Computed values

Within r²SCAN, monoclinic Li7 O8 Rb1 Si2 (space group C2/m, no. 12) is found to have a distance to the next valence band of 0.00 eV.
monoclinic Ge4 Pb5 Si7 (space group Pm, no. 6) was studied in PET-MAD-S 1.6 (machine-learned potential), where its bulk modulus equals 55 GPa.